Task: estimate the r²SCAN+rVV10 result for cubic Ir₂CoS₄ (space group Fd3̄m, No. 227).
Answer: net magnetic moment μ 0.00 Bohr magnetons per atom

Task: estimate the r²SCAN result for tetragonal TiPbRa₂O₆ (space group P4mm, No. 99).
Answer: V/N 15.0 Å³/atom

Q: What does r²SCAN give for rhombohedral Cu₂Mg₂LaGe₂ (space group R3̄m, No. 166)?
A: The average Bader volume per La atom is 23.1 Å³, the average Bader volume per Mg atom is 6.5 Å³, the average Bader volume per Cu atom is 19.4 Å³ and the average Bader volume per Ge atom is 28.6 Å³.

Task: estimate the r²SCAN+SOC result for B_Si (site 3 of 5) in monoclinic Ta₃Si₅C₈ (space group Pm, No. 6) (1 in every 10 substituted).
Answer: density of states within about 0.4 eV of the Fermi energy 0.317 states/eV per atom